Calculated properties

Compound, Symmetry, Theory, Result
Zn₅HfSc₂, I4/mmm, r2SCAN meta-GGA, states at the Fermi level per eV per atom of its element (Sc 3d) 1.11; states at the Fermi level per eV per atom of its element (Hf 5d) 0.55; states at the Fermi level per eV per atom of its element (Zn 3d) 0.012
In₄ScY₂La, R3̄m, r2SCAN meta-GGA, states at the Fermi level per eV per atom of its element (La 5d) 0.68; states at the Fermi level per eV per atom of its element (La 4f) 0.093; states at the Fermi level per eV per atom of its element (Y 4d) 0.74; states at the Fermi level per eV per atom of its element (Sc 3d) 0.96; states at the Fermi level per eV per atom of its element (In 5s) 0.057; states at the Fermi level per eV per atom of its element (In 5p) 0.24
Sn₄PtIr₃Ca₂, P4̄m2, r2SCAN meta-GGA, states at the Fermi level per eV per atom of its element (Ca 3d) 0.40; states at the Fermi level per eV per atom of its element (Ir 5d) 0.63; states at the Fermi level per eV per atom of its element (Pt 5d) 0.25; states at the Fermi level per eV per atom of its element (Sn 5s) 0.042; states at the Fermi level per eV per atom of its element (Sn 5p) 0.46
InPd₂Ba, R3̄m, r2SCAN meta-GGA, states at the Fermi level per eV per atom of its element (Ba 5d) 0.47; states at the Fermi level per eV per atom of its element (Pd 4d) 0.22; states at the Fermi level per eV per atom of its element (In 5s) 0.057; states at the Fermi level per eV per atom of its element (In 5p) 0.66
AuSc₄C₂S, P6̄m2, r2SCAN meta-GGA, states at the Fermi level per eV per atom of its element (Sc 3d) 0.41; states at the Fermi level per eV per atom of its element (Au 5d) 0.034; states at the Fermi level per eV per atom of its element (C 2p) 0.056; states at the Fermi level per eV per atom of its element (S 3p) 0.017
NbNi4Pt, F-43m, r2SCAN meta-GGA, states at the Fermi level per eV per atom of its element (Nb 4d) 0.43; states at the Fermi level per eV per atom of its element (Ni 3d) 0.54; states at the Fermi level per eV per atom of its element (Pt 5d) 0.23
Al₂Pt₄Pd₃, C2/m, r2SCAN meta-GGA, states at the Fermi level per eV per atom of its element (Pd 4d) 0.60; states at the Fermi level per eV per atom of its element (Pt 5d) 0.52; states at the Fermi level per eV per atom of its element (Al 3p) 0.21
Ba4CuZn2Si20, Ama2, r2SCAN meta-GGA, states at the Fermi level per eV per atom of its element (Ba 5d) 0.29; states at the Fermi level per eV per atom of its element (Cu 3d) 0.053; states at the Fermi level per eV per atom of its element (Zn 3d) 0.007; states at the Fermi level per eV per atom of its element (Si 3p) 0.13
CuHf₄Ge, I422, r2SCAN meta-GGA, states at the Fermi level per eV per atom of its element (Hf 5d) 1.29; states at the Fermi level per eV per atom of its element (Cu 3d) 0.20; states at the Fermi level per eV per atom of its element (Ge 4s) 0.010; states at the Fermi level per eV per atom of its element (Ge 4p) 0.23
GaInAu₃Sb, P2₁/m, r2SCAN meta-GGA, states at the Fermi level per eV per atom of its element (Au 5d) 0.097; states at the Fermi level per eV per atom of its element (In 5s) 0.10; states at the Fermi level per eV per atom of its element (In 5p) 0.37; states at the Fermi level per eV per atom of its element (Ga 4s) 0.16; states at the Fermi level per eV per atom of its element (Ga 4p) 0.31; states at the Fermi level per eV per atom of its element (Sb 5s) 0.054
Sn₄PtPd₂, C2/m, r2SCAN meta-GGA, states at the Fermi level per eV per atom of its element (Pd 4d) 0.20; states at the Fermi level per eV per atom of its element (Pt 5d) 0.20; states at the Fermi level per eV per atom of its element (Sn 5s) 0.077; states at the Fermi level per eV per atom of its element (Sn 5p) 0.38
Ga₈PdZr₂, P4/mmm, r2SCAN meta-GGA, states at the Fermi level per eV per atom of its element (Zr 4d) 0.44; states at the Fermi level per eV per atom of its element (Pd 4d) 0.11; states at the Fermi level per eV per atom of its element (Ga 4s) 0.067; states at the Fermi level per eV per atom of its element (Ga 4p) 0.16
Ga₂Ni₄La₂Sr, C2/m, r2SCAN meta-GGA, states at the Fermi level per eV per atom of its element (Sr 4d) 0.32; states at the Fermi level per eV per atom of its element (La 5d) 0.77; states at the Fermi level per eV per atom of its element (La 4f) 0.064; states at the Fermi level per eV per atom of its element (Ni 3d) 0.47; states at the Fermi level per eV per atom of its element (Ga 4s) 0.027; states at the Fermi level per eV per atom of its element (Ga 4p) 0.47
ScHf2Al3, Imma, r2SCAN meta-GGA, states at the Fermi level per eV per atom of its element (Sc 3d) 1.08; states at the Fermi level per eV per atom of its element (Hf 5d) 0.99; states at the Fermi level per eV per atom of its element (Al 3p) 0.24
Cu₂Sc₅Sb, I4/mcm, r2SCAN meta-GGA, states at the Fermi level per eV per atom of its element (Sc 3d) 1.22; states at the Fermi level per eV per atom of its element (Cu 3d) 0.10; states at the Fermi level per eV per atom of its element (Sb 5s) 0.008; states at the Fermi level per eV per atom of its element (Sb 5p) 0.13
MnTi2Te6, C2/m, r2SCAN+rVV10, states at the Fermi level per eV per atom of its element (Mn 3d) 0.24; states at the Fermi level per eV per atom of its element (Ti 3d) 0.58; states at the Fermi level per eV per atom of its element (Te 5s) 0.006; states at the Fermi level per eV per atom of its element (Te 5p) 0.26
Al₈Fe₂Ce, Pbam, r2SCAN meta-GGA, states at the Fermi level per eV per atom of its element (Ce 5d) 0.16; states at the Fermi level per eV per atom of its element (Ce 4f) 1.67; states at the Fermi level per eV per atom of its element (Fe 3d) 0.35; states at the Fermi level per eV per atom of its element (Al 3p) 0.074
Y10Bi3Sb3, P-62m, r2SCAN+rVV10, states at the Fermi level per eV per atom of its element (Y 4d) 0.83; states at the Fermi level per eV per atom of its element (Bi 6s) 0.006; states at the Fermi level per eV per atom of its element (Bi 6p) 0.071; states at the Fermi level per eV per atom of its element (Sb 5s) 0.006; states at the Fermi level per eV per atom of its element (Sb 5p) 0.066
Pt₂RaO₆, P3̄1m, r2SCAN meta-GGA, states at the Fermi level per eV per atom of its element (Ra 6d) 0.010; states at the Fermi level per eV per atom of its element (Pt 5d) 0.14; states at the Fermi level per eV per atom of its element (O 2p) 0.079
ZnAu₆Sr₂Si, R3̄m, r2SCAN meta-GGA, states at the Fermi level per eV per atom of its element (Sr 4d) 0.45; states at the Fermi level per eV per atom of its element (Au 5d) 0.067; states at the Fermi level per eV per atom of its element (Zn 3d) 0.010; states at the Fermi level per eV per atom of its element (Si 3p) 0.41
Ni₃S₂, P4̄2₁m, r2SCAN meta-GGA, states at the Fermi level per eV per atom of its element (Ni 3d) 0.78; states at the Fermi level per eV per atom of its element (S 3p) 0.37
MgLa₄, R3̄m, r2SCAN meta-GGA, states at the Fermi level per eV per atom of its element (La 5d) 1.43; states at the Fermi level per eV per atom of its element (La 4f) 0.13
CuSnSb2, I-42d, r2SCAN+rVV10, states at the Fermi level per eV per atom of its element (Cu 3d) 0.28; states at the Fermi level per eV per atom of its element (Sn 5s) 0.025; states at the Fermi level per eV per atom of its element (Sn 5p) 0.23; states at the Fermi level per eV per atom of its element (Sb 5s) 0.029; states at the Fermi level per eV per atom of its element (Sb 5p) 0.70
HgAgY₂, Fm3̄m, r2SCAN meta-GGA, states at the Fermi level per eV per atom of its element (Y 4d) 1.00; states at the Fermi level per eV per atom of its element (Ag 4d) 0.080; states at the Fermi level per eV per atom of its element (Hg 5d) 0.026
GaIn₃Pd₄, R3, r2SCAN meta-GGA, states at the Fermi level per eV per atom of its element (Pd 4d) 0.18; states at the Fermi level per eV per atom of its element (In 5s) 0.088; states at the Fermi level per eV per atom of its element (In 5p) 0.28; states at the Fermi level per eV per atom of its element (Ga 4s) 0.089; states at the Fermi level per eV per atom of its element (Ga 4p) 0.31
In₂AuMg, Cmcm, r2SCAN meta-GGA, states at the Fermi level per eV per atom of its element (Au 5d) 0.064; states at the Fermi level per eV per atom of its element (In 5s) 0.068; states at the Fermi level per eV per atom of its element (In 5p) 0.36
GaZr₂C, R3m, r2SCAN meta-GGA, states at the Fermi level per eV per atom of its element (Zr 4d) 0.41; states at the Fermi level per eV per atom of its element (Ga 4s) 0.028; states at the Fermi level per eV per atom of its element (Ga 4p) 0.20; states at the Fermi level per eV per atom of its element (C 2p) 0.041
MgHf2N3, Pnma, r2SCAN meta-GGA, states at the Fermi level per eV per atom of its element (Hf 5d) 0.34; states at the Fermi level per eV per atom of its element (N 2p) 0.059
CuRu₅Sc₆, Immm, r2SCAN meta-GGA, states at the Fermi level per eV per atom of its element (Sc 3d) 0.47; states at the Fermi level per eV per atom of its element (Ru 4d) 0.37; states at the Fermi level per eV per atom of its element (Cu 3d) 0.073
Rh₂MgAs, P4/mmm, r2SCAN meta-GGA, states at the Fermi level per eV per atom of its element (Rh 4d) 0.37; states at the Fermi level per eV per atom of its element (As 4s) 0.081; states at the Fermi level per eV per atom of its element (As 4p) 0.27
SrMnNiP2, I-4m2, r2SCAN meta-GGA, states at the Fermi level per eV per atom of its element (Sr 4d) 0.21; states at the Fermi level per eV per atom of its element (Mn 3d) 0.28; states at the Fermi level per eV per atom of its element (Ni 3d) 0.53; states at the Fermi level per eV per atom of its element (P 3p) 0.28
Sc3RhPdPtGa3, P-6, r2SCAN meta-GGA, states at the Fermi level per eV per atom of its element (Sc 3d) 0.79; states at the Fermi level per eV per atom of its element (Rh 4d) 0.68; states at the Fermi level per eV per atom of its element (Pd 4d) 0.13; states at the Fermi level per eV per atom of its element (Pt 5d) 0.19; states at the Fermi level per eV per atom of its element (Ga 4s) 0.026; states at the Fermi level per eV per atom of its element (Ga 4p) 0.70